First-principles data

formula	space group	theory	remark	total spin moment per formula unit [μB]
NiAs-type RhBi	P63/mmc	r2SCAN	-	0.00
double perovskite Cs$_2$NaLuCl$_6$	-	r2SCAN+rVV10	-	0.00
Ba$_8$NiRh$_2$	C2/m, no. 12	r2SCAN+rVV10	-	0.4
Ni12Fe11TiO32	R32	r2SCAN+U	the magnetic order is undecided	6.00